Computed values

Within PET-OMat-S (machine-learned potential), TiRhCuSn in F-43m, #216 is found to have a unit cell volume (Z = 4) of 250.9 Å³ and a volume per atom of 15.68 Å³.
Within r2SCAN, TiTa4NbC6 in P3m1, #156 is found to have a unit cell volume (Z = 1) of 131.8 Å³.
Na2BaP2O7 in R32, #155 was studied in r2SCAN, where its unit cell volume (hexagonal axes) equals 603.0 Å³ and its number of formula units Z equals 3.
WCu4 in I4/m, #87 was studied in PBEsol, where its unit cell volume (10 atoms) equals 122.6 Å³.
Within r2SCAN, PtCu7Zn4 in P-1, #2 is found to have a unit cell volume of 149.9 Å³, a number of atoms in the cell of 12 and a volume per atom of 12.49 Å³.
In7Ga24SiN32 in P-43m, #215 was studied in r2SCANh, where its unit cell volume equals 775.0 Å³ and its number of atoms in the cell equals 64.
Ti2RuSi2 in C2/m was studied in HSE06, where its unit cell volume (Z = 2) equals 144.9 Å³ and its volume per atom equals 14.49 Å³.
PtCoOSe in R3m, #160 was studied in MACE-MPA-0 (machine-learned potential) (remark: doubtful: it relaxed to a cell whose proportions differ from the given one's by over 8%), where its unit cell volume (hexagonal axes) equals 178.4 Å³ and its number of formula units Z equals 3.
Within SevenNet-0 (machine-learned potential), B20 cobalt monogermanide in P213, #198 is found to have a unit cell volume (8 atoms) of 100.6 Å³ and a volume per atom of 12.58 Å³.
barium molybdate(VI) (BaMoO4) in P21/c, #14 was studied in r2SCAN+U, where its unit cell volume equals 414.0 Å³ and its number of formula units Z equals 4.
Within r2SCAN, PdNiB2 in Pmn21, #31 is found to have a unit cell volume (8 atoms) of 73.57 Å³ and a volume per atom of 9.196 Å³.
silicon(IV) selenide (SiSe2) in C2/c, #15 was studied in MACE-MPA-0 (machine-learned potential), where its unit cell volume (48 atoms) equals 1331 Å³.
CaRhBi in Pnma, #62 was studied in r2SCAN, where its unit cell volume equals 277.4 Å³ and its number of atoms in the cell equals 12.
Sc2O2S in P-3m1 was studied in LAK, where its unit cell volume (5 atoms) equals 69.56 Å³ and its volume per atom equals 13.91 Å³.
Mg17In10O28(O2)4 in Cm, #8 was studied in r2SCAN, where its unit cell volume (126 atoms) equals 1411 Å³.
KNaMnH6 in F-43m, #216 was studied in LDA, where its unit cell volume (Z = 4) equals 423.4 Å³.